Computed values

According to r2SCAN+rVV10, monoclinic Na2AgGdBr6 [No. 5] (remark: the magnetic order is undecided) has a net magnetic moment per formula unit of 7.0 μB.